r²SCAN run on CuAu-ordered InGaP2 [P-4m2] finished: bandgap pressure coefficient αP = 76.8 meV/GPa, computed V(dE_g/dV) = -5.90 eV, computed derivative of the smallest direct gap with respect to ln V = -5.90 eV, bulk modulus −V(∂P/∂V) = 76.8 GPa; vs measured: Ga0.5In0.5P (alloy, F-43m): pressure slope of the gap = 84 meV/GPa